Simulation summary

CdTi$_2$Si (R-3m) | WC | N(E) within ~0.4 eV of E$_F$: 0.776 states/eV per atom